DFT results

With r²SCAN, we obtain for cubic perovskite barium stannate a mass density of 7.16 g/cm³, a formation energy ΔEcp relative to the most competing phases of -36 meV atom⁻¹ and a crystal binding energy relative to isolated atoms of 5.23 eV atom⁻¹. Experiment gives BaSnO3 (Pm-3m) a density of 7.24 g/cm³ (cubic, 298 K).